Simulation summary

With r²SCAN + SOC, we obtain for n-type carriers in K4 P2 Pd1 S8 (space group P-1) a maximum power factor per unit relaxation time (PF/τ) at room temperature of 6.7 ×10¹⁰ W/(m K² s), a maximum power factor per unit relaxation time (PF/τ) at 600 K of 7.1 ×10¹⁰ W/(m K² s) and a maximum power factor per unit relaxation time (PF/τ) at 900 K of 6.0 ×10¹⁰ W/(m K² s).